According to r2SCAN meta-GGA, Ta2BaN4 (space group Cc, no. 9) has a highest polar longitudinal frequency of 972 cm-1.
At the HSE06+D3(BJ) level, V_Pt (q = 0) (site 1 of 2) in Pt2TiTa2Se10 (space group P1, no. 1) (30-atom simulation cell, with respect to the elemental phases) (remark: doubtful: it includes the strain energy of another functional's geometry) shows a formation energy of 2.9 eV.
At the r2SCAN meta-GGA level, ScP3O9 (space group Cc) (remark: signs depend on the cell's orientation) shows an ions' part of the Pockels coefficient (r42) of 0.54 pm/V, an ions' part of the Pockels coefficient (r23) of 0.39 pm/V, an ions' part of the Pockels coefficient (r11) of 0.29 pm/V, an ions' part of the Pockels coefficient (r13) of -0.28 pm/V, an ions' part of the Pockels coefficient (r33) of -0.15 pm/V and an ions' part of the Pockels coefficient (r21) of 0.27 pm/V.
At the r2SCAN+rVV10 level, mitrofanovite Pt3Te4 (space group R-3m) shows a shear modulus of 34.9 GPa, a Young's modulus of 88.9 GPa, a Poisson ratio of 0.27, a density of 11 g/cm³, a hydrostatic bulk modulus of 56.7 GPa and a universal anisotropy index of 1.9.
At the r2SCAN meta-GGA level, Bi2Pd9Nb (space group P4/mmm, no. 123) shows a mean interband ε2 from 800 to 2500 nm of 45.
At the r2SCAN+rVV10 level, In3AgSb2Te2 (space group P-4m2, no. 115) shows a nearest neighbours (Ag–Te) of 2.77 Å and a nearest neighbours (In–Sb) of 2.81 Å.
At the r2SCAN with HSE06 band edges level, N_O in TCP (Ca3(PO4)2) (space group R-3m, no. 166) (Wyckoff site 18h, x = 0.16, y = 0.84, z = 0.57, growth conditions giving the lowest defect formation energy) (remark: further charges may be stable) shows a formation energy with Fermi level at valence band top (charge +3) of -1.87 eV, a formation energy with Fermi level at valence band top (charge +2) of -0.68 eV, a formation energy with Fermi level at valence band top (charge 0) of 2.26 eV and a formation energy with Fermi level at valence band top (charge -1) of 4.86 eV.
At the DFT (PBEsol) level, Ge substituting for In in Sc3In2Al (space group P4/mmm) (1 in 8) shows a density of states within about 0.4 eV of the Fermi level of 0.834 states/eV per atom.